DFT results

Q: What does DFT-r2SCAN give for Ir<sub>2</sub>B (space group P6<sub>3</sub>/mmc, #194)?
A: The unit cell volume is 70.98 Å³, the number of formula units Z is 2 and the volume per atom is 11.83 Å³.

Task: estimate the DFT-r2SCAN result for LaRhSi<sub>3</sub> (space group I4mm, #107).
Answer: volume of the unit cell 180.0 Å³ and number of formula units Z 2

Task: estimate the SevenNet-l3i5 (machine-learned potential) result for Ti<sub>6</sub>VSiC<sub>4</sub> (space group P-6m2, #187).
Answer: unit-cell volume 147.1 Å³ and number of formula units Z 1

Q: What does DFT-PBEsol give for Re<sub>3</sub>N (space group P-6m2, #187)?
A: The volume of the conventional unit cell (Z = 1) is 48.36 Å³.